First-principles data

## cubic CsPbF3 [Pm-3m]
r2SCAN results
mass density: 5.84 g/cm^3
energy relative to competing phases: 12 meV atom⁻¹
cohesive energy per atom: 3.92 eV per atom
experimental value: density 6 g/cm³

## 2H-LiNbS₂ [P6₃/mmc, No. 194], -1.5% uniaxial strain along [0001]
PBEsol results
remark: without LO-TO splitting
ω_max(Γ): 481 cm⁻¹

## ZnBe2Cl6 [Fdd2]
PBE results
net magnetization: 0.00 μ_B/atom

## FeReTi₂ [P4/mmm, No. 123]
PBEsol results
cell volume per atom: 13.7 Å3/atom

## AgCl₃Rb [I4/mmm, No. 139]
HSEsol results
heat of formation: -1.13 eV per atom

## Ta₃Ti₄V [Im3̄m, No. 229], no spin
r2SCAN results
heat of formation: 0.17 eV per atom

## KScV3O5 [Pm]
r2SCAN+U results
largest local moment: 2.19 μ_B
μ_0M_s: 0.00 T
ferromagnetic stabilization energy relative to the lowest competing magnetic order: -228.5 meV per magnetic atom

## NaPaO3 [R-3]
PBEsol results
heat of formation: -3.04 eV per atom

## Al₂AsInP₂ [I4̄m2, No. 119], -3% biaxial strain in the (001) plane
GFN1-xTB (tight binding) results
cell volume per atom: 22.4 Å3/atom

## AuSiY [P6₃/mmc, No. 194]
r2SCAN results
heat of formation: -0.92 eV per atom

## Ti2SnO5 [P21/c]
r2SCAN results
heat of formation: -2.78 eV per atom

## Ba₂NiP(1 0 0) slab [Cmcm, No. 63], no spin
r2SCAN results
vacuum work function: 2.86 eV

## BrCl₃Na₄ [Pm3̄m, No. 221]
PET-OMAD-S (machine-learned potential) results
vt (polycrystal): 2.414 km/s
Debye temperature from elastic constants: 280.0 K

## Al₂AsSb [P3m1, No. 156]
PBE+D3(BJ) results
B0: 61 GPa

## Gd₂HfOs₆ [R3̄m, No. 166]
r2SCAN results
largest local moment: 7.08 μ_B
μ_0M_s: 1.01 T
unsigned degree of spin polarisation at EF: 11 %
ferromagnetic stabilization energy relative to the lowest competing magnetic order: 5 meV per magnetic atom

## PtSeO3 [C2/m]
r2SCAN+rVV10 results
mass density: 7.34 g/cm^3
energy relative to competing phases: 95 meV atom⁻¹
cohesive energy per atom: 4.08 eV per atom